Computed values

formula & space group & method & result \\
\hline
CsCl-type LiPb & - & DFT (PBE) & volume of the conventional unit cell (2 atoms) 45.44 Å³ \\
Ga2Sn2Bi & P4/mbm & DFT (PBEsol) & volume of the conventional unit cell 242.2 Å³; number of atoms in the cell 10 \\
RbK2RhF6 & R3 & r2SCAN meta-GGA & volume of the conventional unit cell (hexagonal axes) 516.6 Å³; number of atoms in the cell 30 \\
PdCuSn & P4/nmm & MACE-MPA-0 (machine-learned potential) & volume of the conventional unit cell 102.9 Å³; number of formula units Z 2 \\
InPS$_{3}$ & Immm & HSE06 hybrid DFT & volume of the conventional unit cell 519.2 Å³; number of atoms in the cell 20; volume per atom 25.96 Å³ \\
In2AlB2N5 & Cm & DFT (PBEsol) & volume of the conventional unit cell 199.2 Å³; number of atoms in the cell 20 \\
PbSnHfTiO$_{6}$ & F$\bar{4}$3m & DFT (PBEsol) & volume of the conventional unit cell 513.2 Å³; number of formula units Z 4; volume per atom 12.83 Å³ \\
Li2H6S3O & Cm & rVV10 & volume of the conventional unit cell 331.4 Å³; number of atoms in the cell 24 \\